First-principles data

Formula; Theory; Remark; Pressure [GPa]
silicon-carbon-hydrogen glass (9 at.% Si, 59 at.% C and 32 at.% H, 2.151 g/cc); r2SCAN+rVV10; a learned potential made the glass; 6.3
silicon-hydrogen glass (82 at.% Si and 18 at.% H, 2.229 g/cc); r2SCAN+rVV10; a learned potential made the glass; 2.7
C9H glass (2.588 g/cc); r2SCAN+rVV10; a learned potential made the glass; 8.9